According to r2SCAN+rVV10 with HSE06 band edges, Pm-3m ScRh3(110) on F-43m BeS(110) (remark: this method failed a lab check: a barrier's change between two metals on one substrate) has an Ec − EF at the interface of 1.84 eV and an EF − Ev at the interface of 2.24 eV.

According to r2SCAN+rVV10 with HSE06 band edges, the purple plague (111)/single-layer tin disulfide contact (remark: the sheet didn't stay whole; this method failed a lab check: a barrier's change between two contacts, against spectra) has an Ec − EF at the interface of 0.368 eV and an EF − Ev at the interface of 2.10 eV.

At the r2SCAN+rVV10 with HSE06 band edges level, antimony (0001) on magnesium oxide (100) (remark: this method failed a lab check: a barrier's change between two metals on one substrate) shows an Ec − EF at the interface of 4.34 eV and an EF − Ev at the interface of 2.35 eV.

At the r2SCAN+rVV10 with HSE06 band edges level, cobalt disilicide (111) on sodium nitrate (0001) (remark: this method failed a lab check: a barrier's change between two metals on one substrate) shows an Ec − EF at the interface of 1.55 eV and an EF − Ev at the interface of 3.58 eV.

Measurements on TiN on ZrO2 find a Schottky barrier for electrons of 2 eV (film, in ZrO2/SrO/ZrO2 capacitor stack, approximate, internal photoemission). According to r2SCAN+rVV10 with HSE06 band edges, zirconia (001) (baddeleyite type) covered by titanium nitride (001) has an Ec − EF at the interface of 0.77 eV.

According to r2SCAN with HSE06 band edges, a trinickel silicide/silicon (111) Schottky contact, with segregated Hf (remark: this method failed its lab check) has an Ec − EF at the interface of 0.49 eV and an EF − Ev at the interface of 0.63 eV.

According to r2SCAN+rVV10 with HSE06 band edges, copper dialuminide (211) on La2Pd2O5 (110) (remark: this method failed a lab check: a barrier's change between two metals on one substrate) has an Ec − EF at the interface of 0.57 eV and an EF − Ev at the interface of 2.29 eV.

According to r2SCAN with HSE06 band edges, Be on AlN(0001) (remark: this method failed its lab check) has an Ec − EF at the interface of 2.84 eV and an EF − Ev at the interface of 2.77 eV.

According to r2SCAN+rVV10 with HSE06 band edges, P-6m2 WN(0001) on I-42d CuAlSe2(103) (remark: this method failed a lab check: a barrier's change between two metals on one substrate) has an Ec − EF at the interface of 1.55 eV and an EF − Ev at the interface of 0.757 eV.

According to r2SCAN with HSE06 band edges, an AuCu/4H-SiC (000-1) Schottky contact (remark: this method failed its lab check) has an Ec − EF at the interface of 1.38 eV and an EF − Ev at the interface of 1.76 eV.

At the r2SCAN with HSE06 band edges level, a barium/H-terminated diamond (001) Schottky contact (remark: this method failed its lab check) shows an Ec − EF at the interface of 3.42 eV and an EF − Ev at the interface of 1.88 eV.

According to r2SCAN with hybrid band edges, a-Lu0.8Si0.2O1.6 on top of 4H-SiC (remark: a learned potential made the glass; this method failed a lab check: barrier for electrons) has an electron injection barrier of 0.593 eV.

According to r2SCAN+rVV10 with HSE06 band edges, Im-3m Mo(110) on Pbcn CaNb2O6(010) (remark: this method failed a lab check: a barrier's change between two metals on one substrate) has an Ec − EF at the interface of 1.03 eV and an EF − Ev at the interface of 4.25 eV.

At the r2SCAN+rVV10 with HSE06 band edges level, V(110) on Mg-ended KMgF3(001) (cubic perovskite structure) shows an Ec − EF at the interface of 3.48 eV.

At the r2SCAN+rVV10 with HSE06 band edges level, Au(111) on BaSO4(001) (baryte structure) shows an Ec − EF at the interface of 4.84 eV.

At the r2SCAN+rVV10 with HSE06 band edges level, hexagonal carbon (0001) on copper(I) chloride (110) (remark: this method failed a lab check: a barrier's change between two metals on one substrate) shows an Ec − EF at the interface of 0.97 eV and an EF − Ev at the interface of 1.39 eV.